Simulation summary

Zn4(P2S6)3 (space group C2/m, No. 12), point defect Br_S, Wyckoff 8j, (x, y, z) = (0.08, 0.35, 0.34), defect E_f minimized over growth conditions by r2SCAN+rVV10 with HSE06 band edges -> formation energy with Fermi level at valence band top (charge +1) 0.21 eV, formation energy with Fermi level at valence band top (charge 0) 1.67 eV, formation energy with Fermi level at valence band top (charge -1) 3.40 eV
Ba2In5P5 (space group Pnma, No. 62), point defect H_i, at the allowed chemical potentials that minimize its formation energy by r2SCAN+rVV10 with HSE06 band edges (remark: further charges may be stable) -> formation energy with Fermi level at valence band top (charge +1) 1.04 eV, formation energy with Fermi level at valence band top (charge -1) 1.26 eV
lapieite (NiCuSbS3), substitutional europium on the antimony site, in the growth that favours it most by r2SCAN with HSE06 band edges -> formation energy with Fermi level at valence band top (charge 0) 1.00 eV, formation energy with Fermi level at valence band top (charge -1) 1.82 eV
3R-WSe2 (space group R3m, No. 160), point defect V_W, at the allowed chemical potentials that minimize its formation energy by r2SCAN+rVV10 with HSE06 band edges (remark: further charges may be stable) -> formation energy with Fermi level at valence band top (charge -4) 8.00 eV
InGaO3 (space group R-3, No. 148), point defect V_Ga, at the allowed chemical potentials that minimize its formation energy by r2SCAN with HSE06 band edges -> formation energy with Fermi level at valence band top (charge +2) 3.25 eV, formation energy with Fermi level at valence band top (charge +1) 4.69 eV, formation energy with Fermi level at valence band top (charge -2) 9.85 eV, formation energy with Fermi level at valence band top (charge -3) 12.25 eV
Zn3InGaO6 (space group R3m), In on Zn's site, site 3a at 0 0 0.52, in the growth that favours it most by r2SCAN with HSE06 band edges (remark: further charges may be stable) -> formation energy with Fermi level at valence band top (charge +1) -2.38 eV
Ca3Cu2Zn2As4 (space group P-3m1), Zn on Cu's site, in the growth that favours it most by r2SCAN with HSE06 band edges -> formation energy with Fermi level at valence band top (charge +1) 0.50 eV, formation energy with Fermi level at valence band top (charge 0) 1.14 eV
perovskite SrHfS3 (space group Pnma, No. 62), point defect Eu_Sr, at the allowed chemical potentials that minimize its formation energy by r2SCAN with HSE06 band edges -> formation energy with Fermi level at valence band top (charge +1) -0.97 eV, formation energy with Fermi level at valence band top (charge 0) -0.02 eV
Ba2GeO4 (space group P2_1/c, No. 14), point defect N_O, 4e (0.23, 0.18, 0.93), under optimal growth conditions for forming this defect by r2SCAN with HSE06 band edges -> formation energy with Fermi level at valence band top (charge +3) -2.35 eV, formation energy with Fermi level at valence band top (charge 0) 2.30 eV, formation energy with Fermi level at valence band top (charge -1) 4.85 eV
Ba2LaNbO6 (space group C2/m, No. 12), point defect H_i, at the allowed chemical potentials that minimize its formation energy by r2SCAN with HSE06 band edges -> formation energy with Fermi level at valence band top (charge +1) -1.84 eV, formation energy with Fermi level at valence band top (charge -1) 5.70 eV
BaAl4S7 (space group Pmn2_1, No. 31), point defect Al_i, at the allowed chemical potentials that minimize its formation energy by r2SCAN with HSE06 band edges (remark: further charges may be stable) -> formation energy with Fermi level at valence band top (charge +3) -3.82 eV, formation energy with Fermi level at valence band top (charge +2) -2.64 eV, formation energy with Fermi level at valence band top (charge +1) -0.45 eV
MgZnSe2 (space group I-42d, No. 122), point defect Mg_Zn, at the allowed chemical potentials that minimize its formation energy by r2SCAN+rVV10 with HSE06 band edges -> formation energy with Fermi level at valence band top (charge 0) 0.02 eV
HfTiO4 (space group P2/c, No. 13), point defect O_i, at the allowed chemical potentials that minimize its formation energy by r2SCAN with HSE06 band edges (remark: further charges may be stable) -> formation energy with Fermi level at valence band top (charge +2) 1.21 eV, formation energy with Fermi level at valence band top (charge +1) 2.13 eV, formation energy with Fermi level at valence band top (charge 0) 3.01 eV, formation energy with Fermi level at valence band top (charge -1) 5.59 eV, formation energy with Fermi level at valence band top (charge -2) 7.37 eV
monoclinic perovskite BiScO3, point defect H_i, at the allowed chemical potentials that minimize its formation energy by r2SCAN with HSE06 band edges -> formation energy with Fermi level at valence band top (charge +1) -1.54 eV, formation energy with Fermi level at valence band top (charge -1) 4.71 eV
Rb2PbO3 (space group Pnma, No. 62), point defect Ba_Rb, at the allowed chemical potentials that minimize its formation energy by r2SCAN with HSE06 band edges (remark: further charges may be stable) -> formation energy with Fermi level at valence band top (charge +1) -1.61 eV
high-pressure clinoenstatite (MgSiO3) (space group C2/c, No. 15), point defect Si_i, at the allowed chemical potentials that minimize its formation energy by r2SCAN with HSE06 band edges -> formation energy with Fermi level at valence band top (charge -2) 18.87 eV